First-principles data

| compound | space group | method | remark | result |
|---|---|---|---|---|
| tetragonal As2BIn | P-4m2, #115 | PBEsol | doubtful | calculated density 5.696 g/cc |
| Na2LiF3 | Immm | PBEsol | - | ⟨ε_∞⟩ 1.940; directionally averaged long-wavelength refractive index 1.393 |